Calculated properties

Formula, Space group, System, Functional, Remark, Result, lab value
CuScSb2S5, Cmc2_1, -, r2SCAN + spin-orbit coupling, "The undoped crystal's own electrons and holes change the coefficient by 10 μV/K or more up to 10¹⁸ per cm³ at 900 K, and the second set's often at heavier doping and lower temperature too. Those values hang on the gap, and on giving electrons and holes the same relaxation time. r2SCAN usually makes a gap too narrow. HSE06 gives these bands a gap of 1.53 eV", intrinsic a-axis conductivity normalised by the relaxation time τ at 600 K 0.00090 ×10¹⁸ per Ω m s; intrinsic a-axis conductivity normalised by the relaxation time τ at 900 K 0.038 ×10¹⁸ per Ω m s; intrinsic electrical conductivity in the b direction divided by the relaxation time at 600 K 0.00036 ×10¹⁸ per Ω m s; intrinsic electrical conductivity in the b direction divided by the relaxation time at 900 K 0.015 ×10¹⁸ per Ω m s; intrinsic c-axis conductivity per unit relaxation time (σc/τ) at T = 600 K 0.00022 ×10¹⁸ per Ω m s; intrinsic c-axis conductivity per unit relaxation time (σc/τ) at T = 900 K 0.0075 ×10¹⁸ per Ω m s, -
Mg6Pd16Si7, Fm-3m, -, r2SCAN, -, R at λ = 450 nm 48 %; R at λ = 550 nm 61 %; R at λ = 633 nm 65 %; R at λ = 650 nm 66 %, -
baddeleyite-type HfO2, -, Ca_Hf–Lu_Hf pair, r2SCAN, -, metastable triple acceptor level (2−/3−) above Ev 0.57 eV, -
KMgBi, P4/nmm, valence-band holes, r2SCAN + spin-orbit coupling, "The undoped crystal's own electrons and holes change the coefficient by 10 μV/K or more up to 10¹⁸ per cm³ at 600 K and up to 10¹⁹ at 900 K, and the second set's often at heavier doping and lower temperature too. Those values, of which some even have their sign reversed, hang on the gap, and on giving electrons and holes the same relaxation time. r2SCAN usually makes a gap too narrow. HSE06 gives these bands a gap of 0.46 eV", maximum power factor per unit relaxation time (PF/τ) at 300 K 5.9 ×10¹⁰ W/(m K² s); maximum power factor per unit relaxation time (PF/τ) at 600 K 11 ×10¹⁰ W/(m K² s); maximum power factor per unit relaxation time (PF/τ) at 900 K 19 ×10¹⁰ W/(m K² s), -
inverse spinel MgIn2O4, Imma, "Cd_In defect (6-fold site), 1 in 8", r2SCAN, -, length of lattice vector a 6.269 angstrom; unit cell dimension b 6.360 angstrom; c lattice constant 8.845 angstrom; average nearest-neighbor distance at the 6-coordinate dopant site 2.226 angstrom; relative change in mean atomic volume 0.490 %, -
Pt6CuAgZn, Fmm2, -, v2-sregTM, -, calculated band gap Eg 0.0 eV, -
In2ThSnTe4, P2/m, -, r2SCAN+rVV10 shifted to the HSE06 gap, -, calculated absorption onset energy minus bandgap 0.63 eV; threshold energy for direct absorption of 10 per micrometer 1.63 eV; absorption coefficient at 589 nm from direct transitions 33 per μm; ideal solar cell efficiency for a 0.5 μm thick absorber with direct absorption only 12.2 %, -
YUO4, I4_1/amd, -, MS1, -, largest on-site spin moment 1.090 μB, -
Rh2CrAl, P4/mmm, -, r2SCAN, -, EFG tensor eigenvalue Vzz for Al 0.62 ×10²¹ V/m²; EFG asymmetry (Al) 0.00; abs(CQ) for Al 2.19 MHz; highest nuclear quadrupole resonance frequency of aluminum 0.656 MHz, -
Sr3FeScO6, R-3c, -, r2SCAN+U, -, NN Fe–O separation 2.04 angstrom; NN Sc–O separation 2.15 angstrom; NN Sr–O separation 2.48 angstrom, -
AlVO4, P2/c, -, r2SCAN, -, electron effective mass at 2° from the c axis 1.8 m_e; electron m* (∥ b) 2.6 m_e; conduction-band effective mass 2° off the bc-plane normal 7.7 m_e, -
GeF4, I-43m, at 2 GPa, PBEsol+D3, without LO-TO splitting, highest optical phonon frequency at Γ 767 1/cm, -
Sb4As3Se, Pm, -, r2SCAN+rVV10, -, worst-axis ρ0λ 35.1 ×10⁻¹⁶ Ω m², -
CsHS3, P21, -, TPSS, -, V/N 32 Å^3/atom, -
Sc6NiRh5, Immm, -, r2SCAN, -, Sc 3d partial density of states at the Fermi level per eV per Sc atom 0.35; Ni 3d partial density of states at the Fermi level per eV per Ni atom 0.78; Rh 4d partial density of states at the Fermi level per eV per Rh atom 0.35, -
Ni2W(CN)8, I4/mcm, electrons, r2SCAN + spin-orbit coupling, "The undoped crystal's own electrons and holes change the coefficient by 10 μV/K or more up to 10¹⁸ per cm³ at 900 K, and the second set's often at heavier doping and lower temperature too. Those values hang on the gap, and on giving electrons and holes the same relaxation time. r2SCAN usually makes a gap too narrow", absolute Seebeck coefficient S(T = 300 K) at doping level N = 1e+18 cm⁻³ -595 μV K⁻¹; absolute Seebeck coefficient S(T = 300 K) at doping level N = 1e+19 cm⁻³ -398 μV K⁻¹; absolute Seebeck coefficient S(T = 300 K) at doping level N = 1e+20 cm⁻³ -207 μV K⁻¹, -
LaCu3, Pnma, -, r2SCAN, -, electronic density of states at the Fermi level N(EF) 0.45 per eV per atom, -
Ba8Zn4N4SbAs2P, Cm, -, PBEsol, -, formation energy per atom -0.8 eV per atom, -
MgAl5, Cmcm, -, "r2SCAN, for the best-conducting or the mean polarisation", -, ħω_p of the lowest plasmon (most conductive polarisation or polarisation average) 15.02 eV, -
CaMgSi2O6 diopside, -, -, rVV10, -, formation energy per atom -3.1 eV per atom, "formation enthalpy -3206.2 kJ/mol (diopside, 298 K)"
"orthorhombic SrSnO3(101)/cubic Ge(100) interface, lattice match 3", -, -, r2SCAN+rVV10 with HSE06 band edges, -, ΔEv (SrSnO3 relative to Ge) -3.00 eV; ΔEc (SrSnO3 relative to Ge) -0.101 eV, -
ZnMnIn2Br6, P1, -, r2SCAN+U+rVV10, -, V/N 33 Å^3/atom, -
C19H17ClO2, P-1, -, r2SCAN+rVV10, -, electron effective mass mn* (density of states) 6.1 m_e; Nc at 300 K 3.8e+20 cm^-3; energy separation to the next conduction band 0.09 eV; mh* 15 m_e; valence band DOS mass 8.5 m_e; effective density of states in the valence band at 300 K 6.3e+20 cm^-3, -
ScNi6Ge6, P6/mmm, -, r2SCAN, -, mean atoms-in-molecules (AIM) basin volume for Sc 10.7 Å3; mean atoms-in-molecules (AIM) basin volume for Ni 11.5 Å3; mean atoms-in-molecules (AIM) basin volume for Ge 15.4 Å3, -
ZnGa2SnO6, R3, +1% uniaxial strain along [11-20], HSE06, doubtful, hole conductivity effective mass (directional harmonic mean) 2.245 m_e, -
VWCr2, F-43m, -, r2SCAN, -, on-site magnetic moment m_V 0.92 μB; on-site magnetic moment m_W -0.42 μB, -
RaGdAgTe3, Cmcm, -, r2SCAN+rVV10, -, magnetization M 0.0 μ_B/atom, -
AuSeO3, P-1, -, r2SCAN+rVV10, -, valence band DOS mass 4.3 m_e; effective density of states in the valence band at 300 K 2.2e+20 cm^-3; ΔE(VB1–VB2) 0.11 eV, -
Mg3ZnO4, Imm2, "(100) surface, 7.0 Å film", mBEEF, -, calculated lowest direct band-gap energy E_dir 2.857 eV, -
(110)-oriented Y2IrIn surface, P4/mmm, 4.9 Å film, r2SCAN, -, mean distance to the closest neighbouring atom 2.882 angstrom; z_max − z_min of the slab's atomic positions 2.568 angstrom; shortest interatomic distance 2.750 angstrom, -
Zr4GaC2P, P-6m2, -, r2SCAN, -, formation energy per atom -1.0 eV per atom, -
GaVO4, Cmcm, Mg on Ga's site, r2SCAN with HSE06 band edges, further charges may be stable, acceptor level (0/−) above Ev 0.69 eV; acceptor level (0/−) below Ec 4.07 eV, -